At the HSE06 hybrid DFT level, the (100) surface of AgCuAl2Te4 (space group I-42m) (15.2 Å film) shows a surface EA of 4.34 eV.